Cu3TaSe2Te2 (space group Cmm2) was studied in DFT-LDA, where its cell volume V (16 atoms) equals 361.1 Å³.